* CrFe3Pd6 in P2_1/m, No. 11: HSE06 calculated Eg 0.00 eV
* LiInSi2O6 in C2/c, No. 15, point defect Sn_In, 1-in-4 replacement: PET-OMat-S+D3(BJ) (machine-learned potential) substitution energy E_sub 0.98 eV
* KClO4 in Pnma, No. 62: PBE0 calculated direct gap Eg^dir 8.73 eV [measured: band gap = 6.0 eV (approximate value)]
* V6SiC3 in P2_1/m, No. 11: r2SCAN (remark: metallic, and in good metals electrons carry most of the heat) ratio of bulk modulus to shear modulus 1.98, longitudinal sound velocity vL 8.47 km s⁻¹, transverse wave speed cT 4.65 km s⁻¹, Debye-averaged speed of sound 5.19 km s⁻¹, ΘD 698 K, κ_min 2.0 W/mK
* Ir3Ge7 in Im-3m, No. 229, 600 K: r2SCAN Λ_median of heat-carrying phonons 29 nm, median group velocity of heat-carrying phonons 2.8 km s⁻¹, median lifetime of the phonons responsible for heat conduction 7.9 ps
* BaCoIn3 in Pm-3m, No. 221: PBEsol lowest Γ-point phonon frequency excluding acoustic modes (imaginary reported as negative) 68.03 cm^-1
* MgNH in P6/m, No. 175, point defect C_N, Wyckoff site 6k, x = 0.08, y = 0.35, z = 0.5: r2SCAN with HSE06 band edges ε(3+/2+) − Ev 0.20 eV, Ec − ε(3+/2+) 3.31 eV, ε(2+/0) − Ev 1.51 eV, Ec − ε(2+/0) 2.00 eV, ε(0/1-) − Ev 2.60 eV, Ec − ε(0/1-) 0.91 eV
* wurtzite AlN, Si_Al–Y_Al center: r2SCAN association energy ((Si_Al–Y_Al)[1+] from Si_Al[1+] + Y_Al[0], energy released on pairing) 0.13 eV, association energy ((Si_Al–Y_Al)[1-] from Si_Al[1-] + Y_Al[0], energy released on pairing) 0.57 eV
* ordered CdGeAs0.5P1.5 in C2, No. 5: r2SCAN (remark: signs depend on the cell's orientation) e14 -0.10 C/m2, e16 0.00 C/m2, e21 -0.08 C/m2, e22 0.00 C/m2, e23 0.13 C/m2, e25 0.04 C/m2
* pyrochlore Gd2Ge2O7: r2SCAN (remark: without LO-TO splitting) ω_max(Γ) 725 cm^-1
* V6Cr2Al in C2/m: r2SCAN principal component of the electric field gradient at the chromium site 2.56 ×10²¹ V/m², Cr quadrupolar asymmetry parameter ηQ 0.78, size of the Cr NMR quadrupolar coupling CQ 9.30 MHz, highest pure quadrupole resonance frequency of chromium 5.10 MHz, principal component of the electric field gradient at the aluminum site 0.48 ×10²¹ V/m², Al quadrupolar asymmetry parameter ηQ 0.08
* KCuZrS3 in Cmcm, No. 63: r2SCAN B0 44 GPa
* NiPt3Ge4 in Pm: r2SCAN total DOS at the Fermi energy calculated with SOC 0.30 per eV per atom
* CsTl(HF2)2 in I422: r2SCAN hole effective mass in the ab plane 2.0 mₑ, hole effective mass along [001] 0.89 mₑ
* inverse Heusler Fe2CoAl: r2SCAN real part of the relative permittivity at 633 nm -2.8, Im(ε) at 633 nm 21
* Sc4IrIn3 in P4/mmm, No. 123: r2SCAN 3d orbital population per Sc atom (occupied states) 1.9, Sc 3d-band center vs. EF (occupied states) -2.03 eV, 5d orbital population per Ir atom (occupied states) 8.1, Ir 5d-band center vs. EF (occupied states) -3.48 eV, 5s orbital population per In atom (occupied states) 1.1, In 5s-band center vs. EF (occupied states) -5.92 eV